Simulation summary

Task: estimate the r2SCAN meta-GGA result for LaNi2Rh3H6 (space group P3m1).
Answer: volume of the unit cell 113.5 Å³ and number of atoms in the cell 12

Task: estimate the rSCAN result for LiPSe4Zn (space group I-4, #82).
Answer: volume of the unit cell (14 atoms) 347.9 Å³

Task: estimate the MACE-MPA-0 (machine-learned potential) result for CdHgSe2Te2Zn2 (space group P1, #1).
Answer: volume of the unit cell 238.6 Å³ and number of formula units Z 1

Q: What does HSE06 hybrid DFT give for CuPtSnZr (space group F-43m, #216)?
A: The volume of the unit cell (16 atoms) is 278.4 Å³.

Task: estimate the HSEsol result for P4Te3 (space group R-3m).
Answer: volume of the unit cell (hexagonal axes, Z = 3) 454.9 Å³

Task: estimate the r2SCAN+rVV10 result for S6Ta3Ti (space group Cmcm, #63).
Answer: volume of the unit cell 710.8 Å³ and number of formula units Z 4

Task: estimate the r2SCAN meta-GGA result for BaGaO7ScZn3 (space group P6_3mc, #186).
Answer: volume of the unit cell (Z = 2) 335.4 Å³

Task: estimate the r2SCAN+SOC result for TiWInC (space group P-6m2).
Answer: volume of the unit cell (8 atoms) 116.7 Å³ and volume per atom 14.59 Å³

Q: What does r2SCAN meta-GGA give for SnSi7 (space group I-42m)?
A: The volume of the unit cell (16 atoms) is 346.2 Å³ and the volume per atom is 21.64 Å³.

Q: What does DFT (PBEsol) give for Ni4V2Ge5 (space group Ibam)?
A: The volume of the unit cell is 589.5 Å³ and the number of atoms in the cell is 44.

Task: estimate the MACE-MPA-0 (machine-learned potential) result for CGeSi10 (space group Cm).
Answer: volume of the unit cell 452.9 Å³ and number of atoms in the cell 24

Task: estimate the SevenNet-0 (machine-learned potential) result for F6PbRh (space group R-3m, #166).
Answer: volume of the unit cell (hexagonal axes, Z = 3) 333.3 Å³